Simulation summary

Task: estimate the r2SCAN+U result for ferric oxide (space group C2).
Answer: saturation magnetization 0.26 T and energy of the lowest non-ferromagnetic order relative to the ferromagnetic state -250.4 meV per magnetic atom
In the lab, Fe2O3 (maghemite) shows a saturation magnetisation of 0.52 T.